We ran r2SCAN with HSE06 band edges on PtTe on GaN(0001) (remark: this method failed its lab check) and found that its Φ$_{Bn}$ is 0.22 eV and its Φ$_{Bp}$ is 2.93 eV.